r2SCAN meta-GGA predicts that layered perovskite TiLaKO4 has a density-of-states mass of conduction electrons of 2.4 mₑ, a CB effective density of states at 300 K of 9.2e+19 per cm³, an energy of the next conduction band above the lowest one of 0.00 eV, an effective mass of a hole (m*h) of 8.1 mₑ, a DOS effective mass m*_DOS (holes) of 16 mₑ and an effective density of states for holes at T = 300 K of 1.6e+21 per cm³.
r2SCAN meta-GGA predicts that a (001)-oriented surface of orthorhombic PtLa (Cmcm) (terminated by a half-occupied layer of PtLa over PtLa) has a specific surface energy of 1.18 J m⁻².
r2SCAN meta-GGA predicts that V5Cr4Zn (P4/mmm) has a density of states at the Fermi level of 0.83 per eV per atom.
r2SCAN meta-GGA gives monoclinic Gd2BaSi3O10 (P21/m) a C11 of 140 GPa, a C12 of 68.0 GPa, a C13 of 68.0 GPa, a C22 of 117 GPa, a C23 of 53.3 GPa and a C33 of 218 GPa.
r2SCAN meta-GGA gives hexagonal Ir4ScB (P6/mmm) a CIE 1976 lightness of 83, a CIELAB red-green coordinate a* of 0.00, a colour coordinate b* of 6 and a chroma (C*ab) of 6.
GGA-PBEsol gives triclinic V2CuO6 (P-1) (uniaxial strain ε = +1% along [001]) a cell volume per atom of 12.8 Å^3/atom.
HSE06 hybrid DFT predicts that tetragonal GdLaLi2F8 (I-4) has a calculated band gap of 9.88 eV.
r2SCAN meta-GGA gives monoclinic ordered Sn0.5Si1.5GeC (Pm) a ΔEf of 0.60 eV atom⁻¹.
r2SCAN meta-GGA gives MgGa2O4 (P4122) an E_above_hull of 0.0 meV per atom, a cohesive energy Ec of 5.07 eV atom⁻¹ and a volumetric mass density of 5.35 g/cm3. Measurements on MgGa2O4 (spinel, Fd-3m) find a density of 5.298 g/cm³ (X-ray density).
r2SCAN+rVV10 predicts that amorphous Sb26Se74 (remark: this method failed its lab check; its conductivities tend to be low) has an Allen–Feldman κ at 600 K of 0.155 W/(m K).
GGA-PBEsol gives tetragonal ordered Mg0.5Hg0.25Zn0.25Te (I-42m) a cell volume per atom of 32.2 Å^3/atom.
r2SCAN meta-GGA predicts that CaAg6F8 (R-3) has a dimensionless Fröhlich coupling strength for electrons of 3.58, a conduction-band polaron binding energy of 106 meV, a conduction-band polaron mass of 1.2 mₑ, a hole Fröhlich coupling constant of 21.4 and an average longitudinal optical (LO) phonon energy of 28 meV.
r2SCAN with HSE06 band edges predicts that K_i in diamond cubic Si (at the defect's most favorable μ limit) has a formation energy with the Fermi level at midgap of 5.03 eV.
r2SCAN+rVV10 predicts that Sb-121 Mossbauer data on tetragonal Cu2LaSb2O4Te2 (I4/mmm) has a Sb isomer shift δ (vs. InSb) of -6.06 mm/s, an antimony nuclear quadrupole coupling e²Qq of 8.28 mm/s, a zz component of the Sb electric-field-gradient tensor in its principal axis system of -18.9 ×10²¹ V/m² and a Sb quadrupolar asymmetry parameter ηQ of 0.00.
SCAN predicts that Au2Sn3 (P63/mmc) has a N(E) within ~0.2 eV of EF of 0.402 states/eV per atom.
r2SCAN+SOC predicts that tetragonal Ag2Hf (P4/nmm) has a cell volume per atom of 18.9 Å^3/atom.